DFT results

compound; symmetry; functional; result
Ce2SnO; #129; PBEsol; "unit cell volume (Z = 2) 187.1 Å³; volume per atom 23.39 Å³"
Sr2RhSnO6; P21/c; r2SCAN; "unit cell volume (20 atoms) 254.2 Å³; volume per atom 12.71 Å³"